{"formula": "trigonal CsNa3Th2F12", "sg": "P-3, #147", "xc": "TASK", "excess of the minimum direct energy gap over Eg (DFT, TASK functional) [eV]": 0.00}
{"formula": "RbSc(SO4)2", "sg": "P-3", "case": "start: r²SCAN", "xc": "G0W0@r²SCAN", "min. Eg^dir (G0W0, r2SCAN start) [eV]": 8.79, "energy difference between the lowest direct and fundamental quasiparticle gaps (G₀W₀, r²SCAN starting point) [eV]": 0.08}
{"formula": "orthorhombic perovskite LaCrO3", "xc": "PBEsol+DMFT at 600 K", "relative DMFT spectral weight of the magnetic ions at the poorer gap edge (taken as 0 for no gap or a gap set by a wide band) [%]": 74}
{"formula": "rhombohedral NiFe2TiO6", "sg": "R3, #146", "xc": "HSE06", "maximum on-site magnetic moment [μ_B]": 3.99, "Js [T]": 0.93}
{"formula": "Rb2Sn2O3", "sg": "R-3m", "xc": "r²SCAN+rVV10", "D_calc [g/cm^3]": 4.78, "decomposition energy (negative if stable) [meV atom⁻¹]": -53, "crystal binding energy relative to isolated atoms [eV per atom]": 4.07}
{"formula": "trigonal TaTiMoP3", "sg": "P3m1, #156", "xc": "PBEsol", "D_calc [g/cm^3]": 7.813, "average nearest-neighbor distance [Å]": 2.464, "cell parameter a [Å]": 3.228, "unit cell dimension c [Å]": 9.836, "mean distance between the titanium site and the 6 closest atoms [Å]": 2.490}
{"formula": "rhombohedral ZnAl2S4", "sg": "R3m, #160", "case": "2D sheet, 1-layer", "xc": "PBE+D3(BJ)", "cleaving energy [J/m2]": 0.77}
{"formula": "tetragonal HfTaC2", "sg": "P4/nmm, #129", "xc": "PBEsol", "remark": "without LO-TO splitting", "highest Γ-point phonon frequency [cm-1]": 628}